{"compound": "P6/mmm LaGa2(0001) on P6/mmm NdGa2(0001), fit 4", "method": "r²SCAN+rVV10", "separation work [J m-2]": 3.37, "closest atomic contact across the interface [angstrom]": 3.26, "contact potential difference [eV]": 0.797}